With r²SCAN, we obtain for Ti3Co2Au3 in P4/mmm, no. 123 (remark: the magnetic order is undecided) a magnetic moment of 0.00 μB per formula unit.
Calculations on CaFe2Al3 in P4/mmm with r2SCAN+rVV10 (remark: another spin order may be lower) yield a total magnetic moment per formula unit of 4.53 μB.
With r²SCAN, we obtain for Cs3Cu3Sb2O8 in R-3m, no. 166 a magnetic moment of 0.00 μB/formula unit.
With r2SCAN+rVV10, we obtain for BaGaSiH in P3m1 a total spin moment per formula unit of 0.00 μB.
With BEEF-vdW, we obtain for Mn3Pd4 in C2/m (remark: not the ground state) a magnetic moment of 13.44 μB per formula unit.
With r2SCAN+U, we obtain for Ca3FeScSi3O12 in Ia-3, no. 206 a magnetic moment per formula unit of 0.00 μB.
Calculations on orthorhombic LaFeO3 in Pnma with PBEsol yield a total magnetic moment of 2.89 μB/formula unit.
With GAM, we obtain for Ti2CoAl3 in P6_3/mmc, no. 194 a total magnetic moment of 1.74 μB/formula unit.
Calculations on Fe5Ge2 in Ibam with EV93 (remark: another spin order may be lower) yield a net magnetic moment of 9.93 μB per formula unit.
Calculations on ReIr2 in I4/mmm, no. 139 with PBE yield a total magnetic moment of 0.00 μB per formula unit.
Calculations on YMn3C in Pm-3m with r²SCAN yield a net magnetic moment of 0.00 μB/formula unit.
Calculations on Rh4CoNi5 in C2/m, no. 12 with HSE06 yield a magnetic moment of 11.28 μB/formula unit.
With r²SCAN, we obtain for KBaNb2O6 in P4/mmm a magnetic moment of 0.00 μB per formula unit.
With r²SCAN, we obtain for HfVO4 in Pc, no. 7 (remark: another spin order may be lower) a total magnetic moment of 1.00 μB/formula unit.
With r2SCAN+rVV10, we obtain for Au2TlBi2 in C2/m, no. 12 a total magnetic moment per formula unit of 0.00 μB.
Calculations on CdCrTe2 in Cm with PBE (remark: not the ground state) yield a magnetic moment of 0.00 μB per formula unit.
Calculations on BaRh6B4 in P6/mmm, no. 191 with r²SCAN yield a net moment m per formula unit of 0.00 μ_B.
Calculations on CsInF2 in C2/c, no. 15 with r²SCAN yield a magnetic moment of 0.00 μB/formula unit.
With r2SCAN+rVV10, we obtain for Ho3ScO6 in R-3, no. 148 (remark: 4f moments left out) a net magnetic moment of 0.00 μB per formula unit.
With r2SCAN+rVV10, we obtain for LaFeGe in I4_1md, no. 109 (remark: not the ground state) a total spin moment per formula unit of 2.75 μB.
With r²SCAN, we obtain for TiFeIrGa in F-43m a net magnetic moment of 0.00 μB per formula unit.
Calculations on CeTiGeH in P4/nmm, no. 129 with PBE yield a total magnetic moment of 0.06 μB/formula unit.
Calculations on Pb2TeF2 in I4/mmm, no. 139 with r2SCAN+rVV10 yield a total spin moment of 0.00 μB/formula unit.
Calculations on BaMn2As2 in I4/mmm, no. 139 with PBEsol (remark: not the ground state) yield a net moment of 3.51 μB/formula unit.
Calculations on SrMnSi2 in I4/mmm, no. 139 with PBE (remark: another spin order may be lower) yield a magnetic moment of 2.11 μB/formula unit.
With LDA, we obtain for InTiTe2 in P4/mmm, no. 123 (remark: another spin order may be lower) a net moment m per formula unit of 1.60 μ_B.
With r²SCAN, we obtain for Ba2BiTaO6 in I4/m, no. 87 a total magnetic moment of 0.00 μB/formula unit.
With r²SCAN, we obtain for Tl2SiS3 in P-1, no. 2 a total magnetic moment per formula unit of 0.00 μB.
Calculations on Cu2FeSnS4 in I-42m, no. 121 with PBE (remark: other calculations of this phase find no net moment) yield a magnetic moment of 3.91 μB per formula unit.
With r²SCAN, we obtain for KPtGa2 in R-3m, no. 166 a total magnetic moment per formula unit of 0.00 μB.
With PBEsol, we obtain for MgMnCoPt in P-42m, no. 111 (remark: another spin order may be lower) a magnetic moment of 4.18 μB per formula unit.
Calculations on Ca5Pd2Ge in I4/mcm, no. 140 with r²SCAN yield a total spin moment of 0.52 μB per formula unit.